Simulation summary

[r2SCAN+rVV10] orthorhombic TlGdMnS3 (No. 63): mean Bader basin volume (Tl) = 30.0 Å³, mean Bader basin volume (Gd) = 16.5 Å³, mean Bader basin volume (Mn) = 12.6 Å³, mean Bader basin volume (S) = 29.8 Å³
[r2SCAN+U shifted to the HSE06 gap] monoclinic Ba2CoO4 (No. 14): onset of direct absorption at 1 per μm = 3.18 eV, calculated onset above band gap = 0.10 eV, onset of direct absorption at 10 per μm = 3.39 eV, direct absorption at 589 nm = 0.00 per μm, efficiency of an ideal solar cell 0.5 μm thick by direct absorption = 2.9 %
[r2SCAN] tetragonal La2Rh4CuP3 (No. 115): reflectance (450 nm) = 44 %, reflectance (550 nm) = 48 %, reflectance (633 nm) = 53 %, reflectance (650 nm) = 54 %
[Boltzmann equation in PET-MAD, on a structure that the potential relaxed and DFT didn't] tetragonal LiBe2AlS4 (No. 82), temperature: 300, grain: 20: mean lattice thermal conductivity in grains of 20 nm at 300 K by the Boltzmann equation in a learned potential = 7.26 W/(m K)